r²SCAN+rVV10 run on Ba2SbTe5 (#107) finished: Fermi-level density of states = 0.25 per eV per atom
r2SCAN run on NaSrPO4 (Pnma) finished: n(P 3p) per atom summed over filled states = 1.0, DOS-weighted average of E − E_VBM over occupied P 3p states = -4.63 eV, n(O 2p) per atom summed over filled states = 5.1, DOS-weighted average of E − E_VBM over occupied O 2p states = -2.28 eV